Calculated properties

With optB86b-vdW, we obtain for high-temperature Li$_{3}$InBr$_{6}$ a total spin moment of 0.00 μB/formula unit. With r2SCAN, we obtain for monoclinic yttrium copper sulfide (YCuS$_{2}$) in C2/m a M$_{tot}$ of 0.00 μB per formula unit. With PBE, we obtain for Fe3Pd4Ni2Si3 in P-3m1 (remark: another spin order may be lower) a magnetic moment of 9.72 μB per formula unit. Calculations on orthorhombic barium gallium oxide (Ba$_{4}$Ga$_{6}$O$_{13}$) in Iba2 with HSE06 yield a total magnetic moment per formula unit of 0.00 μ_B.